According to r2SCAN, ZnSbP (P41) has a lattice mismatch strain on Si(001) (best symmetry-preserving match) of 1.3 %, an area of the smallest cell lattice-matched to silicon (001) to within 2% of 30 Å², a misfit strain for the best simple symmetry-preserving match to Si(001) of 1.3 % and an epitaxial strain on Si(001) (best simple match) of 1.3 %.